Computed values

Compound & Symmetry & Theory & Result \\
\hline
InGaAl4Bi2Sb4 & Cm & HSE06 & unit cell volume (24 atoms) 745.6 Å³ \\
KCuIn2O4 & P-3m1 & r2SCAN+U & unit cell volume (8 atoms) 112.7 Å³ \\
GeReS$_{3}$ & P1, triclinic & vdW-DF-cx & unit cell volume (60 atoms) 1218 Å³ \\
K$_{2}$LiAlH$_{6}$ & R$\bar{3}$m, rhombohedral & PBE & unit cell volume (hexagonal axes) 747.6 Å³; number of atoms in the cell 60; volume per atom 12.46 Å³ \\
PdNiAgSn & I$\bar{4}$m2, tetragonal & PBEsol & unit cell volume 122.6 Å³; number of formula units Z 2 \\
MnPd$_{8}$ & I4/mmm, tetragonal & MACE-MPA-0 (machine-learned potential) & unit cell volume (Z = 2) 277.3 Å³ \\
NiCuPTe2 & Cmc21 & r2SCAN & unit cell volume (20 atoms) 402.8 Å³ \\
CsNaMg$_{2}$Sb$_{2}$ & P4mm, tetragonal & optPBE-vdW & unit cell volume 209.0 Å³; number of formula units Z 1 \\
LuPd2Sn & Fm-3m & vdW-DF-cx & unit cell volume 294.6 Å³; number of atoms in the cell 16; volume per atom 18.41 Å³ \\
ordered MgCd$_{0.5}$Zn$_{0.5}$SO & Pm, monoclinic & PBEsol & unit cell volume (8 atoms) 135.3 Å³ \\
HfGeSi$_{4}$N$_{8}$ & Pm, monoclinic & GFN1-xTB (tight binding) & unit cell volume 170.5 Å³; number of formula units Z 1 \\
Cr$_{3}$CoIr$_{4}$ & I4/mmm, tetragonal & r2SCAN & unit cell volume 212.6 Å³; number of atoms in the cell 16; volume per atom 13.29 Å³ \\
rhombohedral CsRuO3 & R-3m & PBEsol & unit cell volume (hexagonal axes, Z = 6) 500.9 Å³; volume per atom 16.70 Å³ \\
CrW3 & Fm-3m & PET-OMAD-S (machine-learned potential) & unit cell volume (16 atoms) 235.3 Å³ \\
Pd$_{15}$Zn$_{4}$Sb & P4/mmm, tetragonal & r2SCAN & unit cell volume 297.4 Å³; number of atoms in the cell 20 \\
Na$_{2}$MgSnSe$_{4}$ & I$\bar{4}$, tetragonal & PBEsol & unit cell volume (Z = 2) 458.6 Å³ \\